Simulation summary

We ran PBE on Co2PBr in P-6m2 and found that its conventional cell volume (4 atoms) is 57.93 Å³.
When AuGa<sub>5</sub>Sc<sub>6</sub> in Cmmm, No. 65 is calculated with r2SCAN, the cell volume (Z = 2) is 453.1 Å³.
When Ga<sub>4</sub>N in Pm-3m, No. 221 is calculated with LDA, the unit cell volume is 78.22 Å³ and the number of atoms in the cell is 5.
When Ni<sub>2</sub>VZn in Cmmm, No. 65 is calculated with HSE06, the unit-cell volume (Z = 2) is 92.92 Å³.
When ordered Ba<sub>0.5</sub>Ca<sub>0.5</sub>F in R-3m, No. 166 is calculated with PBEsol, the cell volume (hexagonal axes, 12 atoms) is 306.5 Å³.
We ran PBEsol on Li2Pt2ZnGe2 in Pmm2 and found that its unit-cell volume (Z = 1) is 105.0 Å³.
We ran HSE03 on wurtzite HgTe and found that its volume of the conventional unit cell (4 atoms) is 142.7 Å³.
When Ag<sub>2</sub>Se<sub>3</sub>Si in Cm, No. 8 is calculated with PBEsol, the unit-cell volume (12 atoms) is 288.5 Å³.